Computed values

DFT (r2SCAN) predicts that Ca2ZnAsP (Cmc21) has an isochoric heat capacity (50 K) of 31.0 J/(mol K), an isochoric heat capacity (100 K) of 75.5 J/(mol K), an isochoric heat capacity (200 K) of 108.0 J/(mol K), an isochoric heat capacity (298 K) of 116.5 J/(mol K), an isochoric heat capacity (600 K) of 122.5 J/(mol K) and an isochoric heat capacity (1000 K) of 124.0 J/(mol K).
DFT (r2SCAN) gives BaCuSn (C2/m) an energy above hull of 94 meV/atom, a cohesive energy of 3.53 eV/atom, a states at Fermi level of 0.64 per eV per atom, an unenhanced Sommerfeld coefficient of 4.56 mJ/(mol K²), a density of 5.91 g/cm³ and a formation energy with spin-orbit coupling of -0.471 eV/atom.
DFT (r2SCAN) gives ZnGaAl6 (P4/mmm) an energy above hull of 47 meV/atom, a cohesive energy of 3.19 eV/atom, a states at Fermi level of 0.32 per eV per atom, an unenhanced Sommerfeld coefficient of 5.92 mJ/(mol K²) and a density of 3.89 g/cm³.
DFT (r2SCAN) predicts that Ba2Rh6SnAs (R-3) has an energy above hull of 71 meV/atom, a cohesive energy of 4.73 eV/atom, a states at Fermi level of 0.98 per eV per atom, an unenhanced Sommerfeld coefficient of 23.1 mJ/(mol K²), a density of 8.57 g/cm³ and a formation energy with spin-orbit coupling of -0.441 eV/atom.
PBEsol+DMFT gives niobium monosulfide (NbS) (P4/nmm) an electronic heat capacity coefficient γ of 3.464 mJ/(mol K²).
PBEsol+DMFT gives ZrV4W (F-43m) (at 3 GPa) an electronic heat capacity coefficient γ of 30.066 mJ/(mol K²).
DFT (r2SCAN) predicts that NiCrN2 (I-42d) has an energy above hull of 106 meV/atom, a cohesive energy of 4.76 eV/atom, a states at Fermi level of 0.28 per eV per atom, an unenhanced Sommerfeld coefficient of 2.64 mJ/(mol K²) and a density of 5.60 g/cm³.
DFT (r2SCAN) gives Y3Au2Zn (P4/mmm) an energy above hull of 23 meV/atom, a cohesive energy of 4.19 eV/atom, a states at Fermi level of 0.57 per eV per atom, an unenhanced Sommerfeld coefficient of 8.04 mJ/(mol K²), a density of 8.78 g/cm³ and a formation energy with spin-orbit coupling of -0.764 eV/atom.
DFT (r2SCAN) predicts that SrPdIn (C2/m) has an energy above hull of 26 meV/atom, a cohesive energy of 3.46 eV/atom, a states at Fermi level of 0.47 per eV per atom, an unenhanced Sommerfeld coefficient of 3.30 mJ/(mol K²) and a density of 6.42 g/cm³.
DFT (r2SCAN) gives Sr3BiO6 (P21/c) an energy above hull of 81 meV/atom, a cohesive energy of 4.66 eV/atom, a states at Fermi level of 0.38 per eV per atom, an unenhanced Sommerfeld coefficient of 9.0 mJ/(mol K²), a density of 5.86 g/cm³ and a formation energy with spin-orbit coupling of -2.143 eV/atom.
PBEsol+DMFT predicts that TiCo2In (Fm-3m) (same cell size and shape as HfCo2In) has an electronic heat capacity coefficient γ of 37.096 mJ/(mol K²).
r²SCAN, harmonic predicts that Mg7Ag2 (P-3m1) has a ratio of the lowest phonon gap's upper edge to its lower (1 if there is no gap) by r2SCAN of 1, a zero-point energy by r2SCAN of 31.2 meV per atom and a vibrational entropy at 298 K by r2SCAN of 315.0 J/(mol K).
DFT (r2SCAN) predicts that Zr2B (C2/m) has an energy above hull of 59 meV/atom, a cohesive energy of 6.33 eV/atom, a states at Fermi level of 0.59 per eV per atom, an unenhanced Sommerfeld coefficient of 4.14 mJ/(mol K²) and a density of 6.31 g/cm³.
DFT (r2SCAN) gives TiMnCoSn (F-43m) a vibrational entropy (50 K) of 16.4 J/(mol K), a vibrational entropy (100 K) of 49.2 J/(mol K), a vibrational entropy (200 K) of 103.6 J/(mol K), a vibrational entropy (298 K) of 140.4 J/(mol K), a vibrational entropy (600 K) of 208.0 J/(mol K) and a vibrational entropy (1000 K) of 258.8 J/(mol K).
DFT (r2SCAN) predicts that MgIr2Sn2 (P-3m1) has an energy above hull of 24 meV/atom, a cohesive energy of 4.84 eV/atom, a states at Fermi level of 0.37 per eV per atom, an unenhanced Sommerfeld coefficient of 4.35 mJ/(mol K²), a density of 11.42 g/cm³ and a formation energy with spin-orbit coupling of -0.320 eV/atom.
DFT (r2SCAN) gives Ba2Pd6PtSi (C2/m) an energy above hull of 73 meV/atom, a cohesive energy of 4.50 eV/atom, a states at Fermi level of 0.26 per eV per atom, an unenhanced Sommerfeld coefficient of 6.1 mJ/(mol K²), a density of 8.82 g/cm³ and a formation energy with spin-orbit coupling of -0.589 eV/atom.